When CsCl-type CaPd [Pm-3m] is calculated with r²SCAN, the unscreened plasma energy of free electrons is 4.81 eV, the lowest plasmon is 9.72 eV, the plasmonic quality −ε1/ε2 at 633 nm is 1.5, the sunlight absorbed by an opaque piece is 31 %, the daylight through a 10 nm film is 50 % and the mean interband ε2 from 800 to 2500 nm is 39.
We ran r²SCAN on Ca3Au2Zn9 [Immm] and found that its unscreened plasma energy of free electrons is 4.68 eV, its least unscreened plasma energy over polarisations is 4.28 eV, its lowest plasmon is 11.21 eV, its plasmonic quality −ε1/ε2 at 633 nm is 0.90, its sunlight absorbed by an opaque piece is 27 % and its daylight through a 10 nm film is 27 %.